Calculated properties

Li2BiAsF12 (No. 2) by PBE+D3 => unit cell volume 204.7 Å³, number of formula units Z 1
Ga2AlN2P (No. 156) by r2SCAN => unit cell volume (Z = 1) 82.81 Å³
Ti5MoIr6 (No. 71) by r2SCAN => unit cell volume (24 atoms) 355.4 Å³
NiRh3Si8 (No. 221) by PBEsol => unit cell volume (12 atoms) 172.8 Å³, volume per atom 14.40 Å³
InSc3O6 (No. 8) by vdW-DF2 => unit cell volume 266.6 Å³, number of formula units Z 2
TaVO5 (I4mm) by PBE => unit cell volume 240.4 Å³, number of atoms in the cell 14, volume per atom 17.17 Å³
CsRbS (No. 166) by PBEsol => unit cell volume (hexagonal axes) 722.7 Å³, number of atoms in the cell 18, volume per atom 40.15 Å³
Sr6PtAu2 (No. 14) by r2SCAN => unit cell volume 681.1 Å³, number of formula units Z 2, volume per atom 37.84 Å³
Li3TaSe3S (Cm) by HSEsol => unit cell volume (Z = 2) 377.6 Å³
LaFe8Si5 (No. 140) by PBE => unit cell volume (Z = 4) 719.0 Å³
NiFeZr4Ru3Te4 (No. 215) by r2SCAN+rVV10 => unit cell volume 243.4 Å³, number of atoms in the cell 13
W2SnSe5Te (No. 8) by r2SCAN+rVV10 => unit cell volume (Z = 2) 427.9 Å³
MnCoF6 (No. 148) by PBEsol (remark: not the ground state) => unit cell volume (hexagonal axes, 24 atoms) 289.8 Å³
Be6Si5O12 (No. 217) by PBEsol => unit cell volume (46 atoms) 455.9 Å³
CdCuAl4O8 (No. 216) by PBE+U => unit cell volume 577.7 Å³, number of formula units Z 4
TlAcTiS4 (P21/m) by r2SCAN+rVV10 => unit cell volume (14 atoms) 385.0 Å³
C24H32N6O2S4 (No. 2) by r2SCAN+rVV10 => unit cell volume (68 atoms) 676.6 Å³
TiAuP (No. 139) by r2SCAN+rVV10 => unit cell volume (12 atoms) 206.9 Å³
Pb2SnTiO6 (No. 160) by MACE-MPA-0 (machine-learned potential) => unit cell volume (hexagonal axes) 405.9 Å³, number of atoms in the cell 30
Cu2InAl3 (No. 42) by PBE => unit cell volume 391.2 Å³, number of atoms in the cell 24, volume per atom 16.30 Å³
TaW2Mo5 (No. 139) by r2SCAN => unit cell volume (16 atoms) 255.2 Å³, volume per atom 15.95 Å³
ZnGaAlSe4 (I-4) by PBEsol+D3 => unit cell volume (14 atoms) 319.8 Å³, volume per atom 22.84 Å³
Li4ZnGe2Te3S4 (No. 5) by r2SCAN+rVV10 => unit cell volume 654.9 Å³, number of atoms in the cell 28
Li2FeO4 (Cmcm) by PET-OMat-S (machine-learned potential) (remark: not the ground state) => unit cell volume 305.3 Å³, number of formula units Z 4
Ni3B (Pnma) by r2SCAN => unit cell volume 146.6 Å³, number of formula units Z 4, volume per atom 9.161 Å³
MgZnO2 (No. 166) by MACE-MPA-0+D3(BJ) (machine-learned potential) => unit cell volume (hexagonal axes) 115.5 Å³, number of atoms in the cell 12
AlCu (No. 166) by EAM (force field) (remark: doubtful: it relaxed to a cell whose proportions differ from the given one's by over 8%) => unit cell volume (hexagonal axes, 6 atoms) 86.50 Å³
TaW6 (No. 12) by SevenNet-0 (machine-learned potential) => unit cell volume (14 atoms) 230.2 Å³
MgZn3S4 (No. 166) by r2SCAN => unit cell volume (hexagonal axes) 397.6 Å³, number of atoms in the cell 24, volume per atom 16.57 Å³
Cu2Co9O11 (No. 164) by r2SCAN+U => unit cell volume (22 atoms) 224.0 Å³, volume per atom 10.18 Å³
MgPb3Se2Te2 (No. 160) by HSE06 => unit cell volume (hexagonal axes) 711.7 Å³, number of formula units Z 3
hexagonal close-packed rhenium by PBEsol => unit cell volume (2 atoms) 29.11 Å³, volume per atom 14.55 Å³